First-principles data

r²SCAN predicts that tetragonal CoIr4Ta3 (P4/mmm) (remark: another spin order may be lower) has a magnetic moment of 2.84 μB per formula unit. HSE gives cubic Ni7V (Fm-3m) a net magnetic moment of 7.54 μB/formula unit.